Ba₃RuFe₂O₉ (P3̄m1, #164), Vac_O[0] (next to 1 Fe and 1 Ru), 30-atom cell, from the pure elements | r²SCAN+rVV10 | ΔE_f: 2.96 eV
SrIrRh₂Ga₄ (R3̄m, #166), Vac_Ir[0], 32-atom cell, from the pure elements | BEEF-vdW (remark: doubtful: it includes the strain energy of another functional's geometry) | ΔE_f: 0.59 eV
YSc₂N₃ (C2/m, #12), Vac_N[0], N-rich | DFT-r2SCAN | ΔE_f: 2.82 eV
Li₂SiO₃ (Cmc2₁, #36), Vac_O[0], O-rich | DFT-r2SCAN | ΔE_f: 6.11 eV